DFT results

## Pt$_{2}$Si$_{3}$ in P6$_{3}$/mmc, no. 194
DFT-PBE results
volume of the conventional unit cell: 162.7 Å³
number of atoms in the cell: 10
volume per atom: 16.27 Å³

## L10 FePt in P4/mmm
DFT-PBEsol results
volume of the unit cell (Z = 1): 26.78 Å³

## Ti$_{3}$S$_{4}$ in P6$_{3}$/m, no. 176
DFT-PBEsol results
volume of the conventional unit cell (Z = 2): 254.8 Å³
volume per atom: 18.20 Å³

## SnBiF in P3m1, no. 156
PBE+D3(BJ) results
unit-cell volume (3 atoms): 64.98 Å³

## KMgSbCl6 in P312
PBEsol+D3(BJ) results
remark: doubtful: it relaxed to a cell whose proportions differ from the given one's by over 8%
unit cell volume (Z = 1): 238.4 Å³

## HfPd$_{2}$Zn in P6$_{3}$/mmc, no. 194
DFT-PBEsol results
unit cell volume (Z = 2): 131.3 Å³

## spinel FeCr$_{2}$S$_{4}$
vdW-DF2 results
cell volume V (56 atoms): 1056 Å³
volume per atom: 18.86 Å³

## Ag$_{3}$Te$_{6}$BrCl$_{2}$ in P1, no. 1
DFT-PBEsol results
cell volume V: 339.3 Å³
number of formula units Z: 1

## NbW$_{3}$ in Cmmm, no. 65
DFT-PBEsol results
unit cell volume: 128.6 Å³
number of formula units Z: 2
volume per atom: 16.08 Å³

## Nb$_{6}$Sn$_{2}$As in P$\bar{6}$2m, no. 189
DFT-r2SCAN results
unit cell volume (9 atoms): 167.8 Å³
volume per atom: 18.64 Å³

## NaNbO3 in R3c
DFT-PBEsol results
unit cell volume (hexagonal axes): 358.0 Å³
number of atoms in the cell: 30

## BaIr$_{2}$As$_{2}$ in I4/mmm, no. 139
DFT-PBE results
unit-cell volume (Z = 2): 218.0 Å³

## Mn$_{5}$Co$_{6}$As in Immm, no. 71
DFT-r2SCAN results
cell volume V: 277.7 Å³
number of formula units Z: 2
volume per atom: 11.57 Å³

## Ni$_{3}$TeO$_{6}$ in R3, no. 146
DFT-r2SCAN results
unit cell volume (hexagonal axes): 310.2 Å³
number of atoms in the cell: 30

## cubic Li3Bi in Fm-3m
HSEsol results
volume of the unit cell: 291.2 Å³
number of atoms in the cell: 16

## Pb2PdF6 in Cmce
r2SCAN+rVV10 results
unit cell volume (Z = 4): 575.6 Å³

## Ga$_{4}$P$_{3}$As in P3m1, no. 156
N12 results
cell volume V: 163.8 Å³
number of formula units Z: 1

## CaZnOS in P63mc
DFT-HSE06 results
volume of the unit cell: 139.8 Å³
number of formula units Z: 2
volume per atom: 17.47 Å³

## CsCuTiSeS$_{2}$ in Cmcm, no. 63
r2SCAN+rVV10 results
cell volume V: 555.8 Å³
number of atoms in the cell: 24

## GaAl$_{4}$N$_{2}$P$_{3}$ in I$\bar{4}$m2, no. 119
DFT (LDA) results
unit cell volume (20 atoms): 307.9 Å³

## WCoP in Pnma
DFT-PBE results
unit-cell volume (12 atoms): 146.5 Å³
volume per atom: 12.21 Å³

## LaIrGe in I4$_{1}$md, no. 109
AM05 results
unit cell volume (Z = 4): 265.3 Å³

## Ni2InGaO5 in P1
r2SCAN+U results
unit cell volume: 393.1 Å³
number of atoms in the cell: 36

## radium cerium silver sulfide (Ra2CeAg5S6) in #12
DFT-r2SCAN results
unit-cell volume (28 atoms): 686.6 Å³
volume per atom: 24.52 Å³

## BaSrCu3O5 in Amm2
DFT-r2SCAN results
unit cell volume (Z = 2): 281.6 Å³

## Y$_{2}$O$_{3}$ in P6$_{3}$/mmc, no. 194
DFT-PBEsol results
conventional cell volume (10 atoms): 149.4 Å³
volume per atom: 14.94 Å³

## InGa$_{5}$Sb$_{3}$BiAs$_{2}$ in Pm, no. 6
DFT-r2SCAN results
volume of the conventional unit cell: 338.2 Å³
number of atoms in the cell: 12

## PbGe3 in P-4m2
PBEsol+SOC results
cell volume V: 109.6 Å³
number of atoms in the cell: 4
volume per atom: 27.39 Å³

## InAlO$_{3}$ in Pm$\bar{3}$m, no. 221
DFT-PBEsol results
unit cell volume (5 atoms): 49.73 Å³

## HgGe$_{2}$Bi$_{2}$ in Pm, no. 6
r2SCAN+rVV10 results
unit cell volume: 2308 Å³
number of atoms in the cell: 80

## Sr3Ga2O6 in I4/mmm
DFT-HSE06 results
conventional cell volume (22 atoms): 300.3 Å³

## Cu$_{2}$TeSe in P3m1, no. 156
PBE+D3(BJ) results
unit cell volume: 264.5 Å³
number of atoms in the cell: 12